DFT (r2SCAN) run on tetragonal LaYSb in P4/nmm finished: cell volume V (6 atoms) = 188.6 Å³
DFT (r2SCAN) run on Cu4In4Se7S in Imm2 finished: cell volume V = 772.5 Å³, number of formula units Z = 2
vdW-DF-cx run on HfSiC2 in R3m finished: cell volume V (hexagonal axes) = 158.9 Å³, number of atoms in the cell = 12, volume per atom = 13.24 Å³
PBE0 run on monoclinic LuMgF₅ in P2₁/c finished: cell volume V (28 atoms) = 370.4 Å³, volume per atom = 13.23 Å³
SevenNet-l3i5 (machine-learned potential) run on HfTi3O8 in Pm finished: cell volume V = 216.3 Å³, number of formula units Z = 1
DFT (r2SCAN) run on rhombohedral ordered CaHg₀.₅Zn₀.₅S₂ in R3m finished: cell volume V (hexagonal axes) = 638.4 Å³, number of atoms in the cell = 24
DFT (PBEsol) run on rhombohedral Al₂AsP in R3m finished: cell volume V (hexagonal axes) = 519.9 Å³, number of formula units Z = 6, volume per atom = 21.66 Å³
DFT (PBEsol) run on B1 PbSe finished: cell volume V (Z = 4) = 227.2 Å³, volume per atom = 28.41 Å³
DFT (PBE) run on monoclinic TaNbSb₂ in Cm finished: cell volume V = 342.5 Å³, number of formula units Z = 4, volume per atom = 21.41 Å³
DFT (r2SCAN) run on rock-salt ScSb in Fm3̄m finished: cell volume V = 203.2 Å³, number of formula units Z = 4
r²SCAN+U run on orthorhombic HgF₃ in Ibam finished: cell volume V (16 atoms) = 311.7 Å³, volume per atom = 19.48 Å³
DFT (r2SCAN) run on A15 Mo₃Al finished: cell volume V = 121.0 Å³, number of atoms in the cell = 8
r²SCAN+rVV10 run on rhombohedral ZnHf(BO₃)₂ in R3̄ finished: cell volume V (hexagonal axes) = 292.2 Å³, number of formula units Z = 3
DFT (PBEsol) run on Hg4Zn2S3Te3 in Pm finished: cell volume V (Z = 1) = 329.8 Å³
DFT (r2SCAN) run on MgCdSTe in Amm2 (remark: doubtful: it relaxed to a cell whose proportions differ from the given one's by over 8%) finished: cell volume V = 200.1 Å³, number of formula units Z = 2
PET-OMat-S (machine-learned potential) run on ZrIr2Co in P4/mmm finished: cell volume V = 59.42 Å³, number of formula units Z = 1
PET-MAD-S 1.6+D3(BJ) (machine-learned potential) run on AlSe in R3m finished: cell volume V (hexagonal axes) = 298.9 Å³, number of atoms in the cell = 12, volume per atom = 24.91 Å³
DFT (PBEsol) run on VZrTi2Si8 in Amm2 finished: cell volume V (Z = 2) = 341.6 Å³
DFT (PBEsol) run on A15 V3Ir in Pm-3n finished: cell volume V = 105.8 Å³, number of atoms in the cell = 8
DFT (r2SCAN) run on orthorhombic NaLiBa₂B₁₂Se₂ in C222₁ finished: cell volume V = 1002 Å³, number of formula units Z = 4, volume per atom = 13.91 Å³
DFT (PBEsol) run on rhombohedral Sc₄SiGe₃O₁₄ in R3̄m finished: cell volume V (hexagonal axes) = 650.1 Å³, number of formula units Z = 3, volume per atom = 9.850 Å³
rVV10 run on monoclinic Tl₃Al₂GaSe₄Te₂ in Cm finished: cell volume V (24 atoms) = 745.8 Å³
HSEsol run on monoclinic Mg₈Sn₈Sb₁₅Se in C2 finished: cell volume V (64 atoms) = 2141 Å³, volume per atom = 33.46 Å³
SevenNet-0+D3(BJ) (machine-learned potential) run on rhombohedral MgSbSe₃ in R3̄ finished: cell volume V (hexagonal axes) = 768.7 Å³, number of atoms in the cell = 30